Calculated properties

Ca2TeSe (space group R-3m), at 300 K by r²SCAN+rVV10 -> median mean free path of heat carriers 34 nm, median group velocity v$_{g}$ of the heat carriers 2.2 km/s, median phonon lifetime (heat-carrying modes) 16 ps
monoclinic S$_{3}$Sc$_{2}$ (space group No. 12), temp. 300 K by DFT-r2SCAN -> median mean free path of heat carriers 31 nm, median group velocity v$_{g}$ of the heat carriers 3.3 km/s, median phonon lifetime (heat-carrying modes) 8.5 ps
cubic Ca$_{6}$MnO$_{8}$ (space group No. 225), temp. 600 K by r²SCAN+U -> median mean free path of heat carriers 19 nm, median group velocity v$_{g}$ of the heat carriers 4.3 km/s, median phonon lifetime (heat-carrying modes) 4.7 ps
Ba3Mn2ZrO9 (space group P63/mmc), at 300 K by r²SCAN+U -> median mean free path of heat carriers 51 nm, median group velocity v$_{g}$ of the heat carriers 3.1 km/s, median phonon lifetime (heat-carrying modes) 14 ps
LaPdSbO6 (space group P312), at 600 K by DFT-r2SCAN -> median mean free path of heat carriers 14 nm, median group velocity v$_{g}$ of the heat carriers 2.6 km/s, median phonon lifetime (heat-carrying modes) 5.7 ps
cubic Ba$_{2}$IrO$_{6}$Sc (space group No. 225), temp. 300 K by DFT-r2SCAN -> median mean free path of heat carriers 54 nm, median group velocity v$_{g}$ of the heat carriers 3.0 km/s, median phonon lifetime (heat-carrying modes) 18 ps
CsSmZnTe3 (space group Cmcm), at 300 K by r²SCAN+rVV10 -> median mean free path of heat carriers 13 nm, median group velocity v$_{g}$ of the heat carriers 1.3 km/s, median phonon lifetime (heat-carrying modes) 10 ps
tetragonal AgCuIn$_{2}$Se$_{4}$ (space group No. 121), temp. 300 K by r²SCAN+rVV10 -> median mean free path of heat carriers 35 nm, median group velocity v$_{g}$ of the heat carriers 1.6 km/s, median phonon lifetime (heat-carrying modes) 20 ps
monoclinic FeSSe (space group No. 14), temp. 300 K by DFT-r2SCAN -> median mean free path of heat carriers 72 nm, median group velocity v$_{g}$ of the heat carriers 3.8 km/s, median phonon lifetime (heat-carrying modes) 18 ps
InGa2As3 (space group Cc), at 300 K by r²SCAN+rVV10 -> median mean free path of heat carriers 270 nm, median group velocity v$_{g}$ of the heat carriers 2.5 km/s, median phonon lifetime (heat-carrying modes) 100 ps
alpha-CuNaO$_{4}$P, temp. 300 K by DFT-r2SCAN -> median mean free path of heat carriers 11 nm, median group velocity v$_{g}$ of the heat carriers 2.6 km/s, median phonon lifetime (heat-carrying modes) 3.4 ps
Ba6IrP2Br3 (space group C2/m), at 300 K by r²SCAN+rVV10 -> median mean free path of heat carriers 19 nm, median group velocity v$_{g}$ of the heat carriers 1.4 km/s, median phonon lifetime (heat-carrying modes) 13 ps
tetragonal NbO$_{8}$ScSi$_{2}$ (space group No. 119), temp. 300 K by DFT-r2SCAN -> median mean free path of heat carriers 39 nm, median group velocity v$_{g}$ of the heat carriers 4.6 km/s, median phonon lifetime (heat-carrying modes) 7.6 ps
monoclinic HfSeTe (space group No. 12), temp. 600 K by r²SCAN+rVV10 -> median mean free path of heat carriers 28 nm, median group velocity v$_{g}$ of the heat carriers 1.8 km/s, median phonon lifetime (heat-carrying modes) 11 ps
tetragonal AlCuSe$_{4}$Zn$_{2}$ (space group No. 121), temp. 600 K by DFT-r2SCAN -> median mean free path of heat carriers 67 nm, median group velocity v$_{g}$ of the heat carriers 2.4 km/s, median phonon lifetime (heat-carrying modes) 27 ps
rhombohedral BiScTe$_{3}$ (space group No. 160), temp. 600 K by r²SCAN+rVV10 -> median mean free path of heat carriers 19 nm, median group velocity v$_{g}$ of the heat carriers 1.5 km/s, median phonon lifetime (heat-carrying modes) 11 ps
orthorhombic AlS$_{5}$Sr$_{2}$Y (space group No. 36), temp. 300 K by DFT-r2SCAN -> median mean free path of heat carriers 19 nm, median group velocity v$_{g}$ of the heat carriers 2.4 km/s, median phonon lifetime (heat-carrying modes) 7.6 ps
orthorhombic CuFe$_{2}$O$_{8}$Sr$_{3}$ (space group No. 25), temp. 300 K by r²SCAN+U -> median mean free path of heat carriers 1.9 nm, median group velocity v$_{g}$ of the heat carriers 3.1 km/s, median phonon lifetime (heat-carrying modes) 0.65 ps
orthorhombic LaO$_{3}$Pt (space group No. 57), temp. 600 K by DFT-r2SCAN -> median mean free path of heat carriers 15 nm, median group velocity v$_{g}$ of the heat carriers 2.2 km/s, median phonon lifetime (heat-carrying modes) 5.9 ps
orthorhombic ClGaS (space group No. 31), temp. 600 K by r²SCAN+rVV10 -> median mean free path of heat carriers 5.8 nm, median group velocity v$_{g}$ of the heat carriers 2.0 km/s, median phonon lifetime (heat-carrying modes) 2.6 ps
Tm3Au3Sb4 (space group I-43d), at 300 K by DFT-r2SCAN -> median mean free path of heat carriers 41 nm, median group velocity v$_{g}$ of the heat carriers 1.7 km/s, median phonon lifetime (heat-carrying modes) 22 ps
Ba2ScInS5 (space group Cmc21), at 300 K by r²SCAN+rVV10 -> median mean free path of heat carriers 33 nm, median group velocity v$_{g}$ of the heat carriers 2.2 km/s, median phonon lifetime (heat-carrying modes) 12 ps
Mn2SnS6 (space group C2/m), at 600 K by r²SCAN+rVV10 -> median mean free path of heat carriers 30 nm, median group velocity v$_{g}$ of the heat carriers 3.1 km/s, median phonon lifetime (heat-carrying modes) 8.0 ps
orthorhombic As$_{2}$K$_{2}$Si (space group No. 72), temp. 600 K by r²SCAN+rVV10 -> median mean free path of heat carriers 8.2 nm, median group velocity v$_{g}$ of the heat carriers 2.1 km/s, median phonon lifetime (heat-carrying modes) 3.1 ps